According to r²SCAN, Ba₆Pd₂PtRh [R3] has a mean Bader charge on barium atoms of 1.07 e, a mean Bader charge on rhodium atoms of -1.74 e, a mean Bader charge on palladium atoms of -1.50 e and a mean Bader charge on platinum atoms of -1.67 e. According to HSE, Chevrel-phase Mo₃Te₄ has a computed bandgap of 0.00 eV. As measured, it has a band gap of 0 eV (hR15, a metal, no gap).